First-principles data

When HfZr3N4Se2 (Cm) is calculated with PET-OMat-S (machine-learned potential), the unit cell volume (20 atoms) is 307.8 Å³.

When SrCa3S4 (Cmmm) is calculated with r²SCAN, the volume of the conventional unit cell is 387.7 Å³, the number of atoms in the cell is 16 and the volume per atom is 24.23 Å³.

We ran GGA-PBEsol on BaIn5 (P6/mmm) and found that its unit cell volume is 169.1 Å³ and its number of formula units Z is 1.

When BeCdO2 (Pmn21) is calculated with LDA, the conventional cell volume (8 atoms) is 79.82 Å³ and the volume per atom is 9.977 Å³.

When TiNbO4 (C2/m) is calculated with GGA-PBEsol, the cell volume (24 atoms) is 302.1 Å³.

When BaSrNF (R3m) is calculated with GGA-PBEsol, the volume of the conventional unit cell (hexagonal axes, Z = 3) is 245.1 Å³.

When W4SeS7 (Cm) is calculated with GFN1-xTB (tight binding), the unit cell volume is 414.3 Å³, the number of atoms in the cell is 24 and the volume per atom is 17.26 Å³.

When LaCrTaO6 (P-31c) is calculated with r2SCAN+U, the unit cell volume is 238.5 Å³, the number of formula units Z is 2 and the volume per atom is 13.25 Å³.

When Sc2TiAs3 (I4/mmm) is calculated with PET-OMat-S (machine-learned potential), the cell volume V is 234.0 Å³ and the number of atoms in the cell is 12.

When GdAg2Ge2 (I4/mmm) is calculated with r²SCAN, the unit cell volume (10 atoms) is 198.0 Å³.

We ran r²SCAN on Sr2Cu5Al5 (Amm2) and found that its unit cell volume is 438.2 Å³ and its number of atoms in the cell is 24.

We ran PBE+D3(BJ) on TaWSSe3 (P3m1) and found that its volume of the conventional unit cell (6 atoms) is 119.7 Å³.

We ran LDA on In4N3F3 (C2) and found that its volume of the unit cell (20 atoms) is 275.4 Å³.

We ran r²SCAN on Ti2TaC3 (C2/m) and found that its unit cell volume is 1007 Å³ and its number of formula units Z is 16.

We ran HSE06+D3 on Ag2HgSnTe2Se2 (C2) and found that its volume of the conventional unit cell is 468.5 Å³ and its number of atoms in the cell is 16.

When ScInO3 (R-3) is calculated with r²SCAN, the cell volume (hexagonal axes) is 366.0 Å³, the number of formula units Z is 6 and the volume per atom is 12.20 Å³.

We ran rev-vdW-DF2 on AgPbI3 (Cmc2_1) and found that its cell volume is 792.6 Å³ and its number of atoms in the cell is 20.

We ran EAM (force field) on Pt7Au2 (P-31m) and found that its conventional cell volume (9 atoms) is 139.2 Å³.

When SnF4 (I4/mmm) is calculated with LDA, the volume of the unit cell (Z = 2) is 121.6 Å³ and the volume per atom is 12.16 Å³.

When LaScIr4 (F-43m) is calculated with r²SCAN, the cell volume V (24 atoms) is 430.1 Å³.

We ran SevenNet-0 (machine-learned potential) on MoNi4 (I4/m) and found that its volume of the unit cell is 117.1 Å³ and its number of formula units Z is 2.

We ran r²SCAN on KBC (P6_3/mmc) and found that its unit cell volume (Z = 2) is 69.37 Å³.

When palladium monosilicide (PdSi) (P4/nmm) is calculated with r2SCAN+rVV10, the unit-cell volume is 56.30 Å³, the number of formula units Z is 2 and the volume per atom is 14.08 Å³.

When Al2Ga4P2As3Sb (Cm) is calculated with GGA-PBEsol, the cell volume V is 546.9 Å³ and the number of atoms in the cell is 24.